Computed values

formula  space group  functional  result
B1 CdSe  -  vdW-DF3-opt1  unit cell volume (8 atoms) 181.8 Å³
BiAs₃O₆  P4₃32, No. 212  DFT-r2SCAN  unit cell volume (80 atoms) 1372 Å³